compound & symmetry & system & theory & remark & result \\
\hline
MgW4O12 & P1 & - & r2SCAN+U & - & conduction-band effective mass at 20° from [1−10] 0.62 m0; conduction-band effective mass at 23° from [110] 1.4 m0; m_e*[001] 32 m0 \\
Hf6Zr2CN7 & Pmmm & - & TM & - & average DOS within approximately ±0.4 eV of the Fermi level 0.278 states/eV per atom \\
diamond cubic silicon & Fd-3m & indium–fluorine complex (In_Si–F_i) & HSE & - & total magnetization for charge state q = 0 0 μ_B \\
ordered In0.75Al0.25 & P4/mmm & - & r²SCAN & - & C_abs/V of a small sphere in water (400–700 nm) 2.4 μm²/μm³; C_abs/V of a small sphere in water (700–1350 nm) 0.67 μm²/μm³ \\
LiNdGe & P-62m & holes & r2SCAN+SOC & The undoped crystal's own electrons and holes change the coefficient by 10 μV/K or more up to 10²⁰ per cm³ at 300 K, up to 10²⁰ at 600 K and up to 10²¹ at 900 K, and the second set's often at heavier doping and lower temperature too. Those values, of which some even have their sign reversed, hang on the overlap, and on giving electrons and holes the same relaxation time. r2SCAN can close a real gap. In the DFT code and without spin-orbit coupling, HSE06 gives these bands no gap & maximum PF/τ at 300 K 14 ×10¹⁰ W/(m K² s); maximum PF/τ at 600 K 35 ×10¹⁰ W/(m K² s); maximum PF/τ at 900 K 47 ×10¹⁰ W/(m K² s) \\
diamond (carbon) & - & oxygen–sulfur complex (O_C–S_C) & HSE & O_C–S_C(-2) has rearranged away from the named sites & complex binding energy (Fermi energy at the conduction band edge, > 0 is attractive) 5.90 eV \\
ErMoO4F & P21/c & - & HSE & 4f levels left out & calculated bandgap 5.24 eV \\
Sr8Zr7MoO24 & P-1 & - & r2SCAN0 & - & theoretical density 5.57 g/cm^3; formation energy with respect to competing phases 0 meV per atom \\
Ti2Ru3IrCo2 & Pmm2 & - & SevenNet-0 (machine-learned potential) & doubtful: it relaxed to a cell whose proportions differ from the given one's by over 8% & B_0 213 GPa \\
PbZn3Se2Te2 & Amm2 & - & PET-MAD-S 1.6 (machine-learned potential) & - & lowest zone-center optical phonon frequency (negative if imaginary) 33.28 cm-1 \\
α-boron suboxide & - & - & HSEsol & - & formation energy -0.76 eV atom⁻¹ \\
Nb(110) with a Hf2Ge(211) overlayer & - & - & r2SCAN+rVV10 & - & interface separation energy 4.12 J/m^2; shortest nearest-neighbor distance across the interface 2.64 Å; Φ(Hf2Ge) − Φ(Nb) -0.420 eV \\
SnGe3O8 & Immm & Ge and Sn on each other's sites, charge: 0 & r²SCAN & - & energy required to interchange two atoms on nearby lattice sites -0.26 eV \\
AgCo(SO4)2 & C2/m & - & r2SCAN+U & - & zz component of the Ag electric-field-gradient tensor in its principal axis system 11.4 ×10²¹ V/m²; asymmetry parameter of the electric field gradient at Ag 0.40; zz component of the Co electric-field-gradient tensor in its principal axis system 9.74 ×10²¹ V/m²; asymmetry parameter of the electric field gradient at Co 0.31; unsigned quadrupole coupling constant (QCC) of Co 98.9 MHz; highest nuclear quadrupole resonance frequency of cobalt 21.0 MHz \\
Gd/GaSb(001) & - & - & r2SCAN with HSE06 band edges & this method failed a lab check: a barrier's change between two contacts on one III–V crystal; this method failed a lab check: a barrier's change between two nitrides or other such compounds on Si or Ge; 4f levels left out & electron barrier height 0.0336 eV; hole barrier height 0.504 eV \\
Ba2Au2Al6Ge3 & I4mm & - & r²SCAN & - & mean interband ε″ (800–2500 nm) 24 \\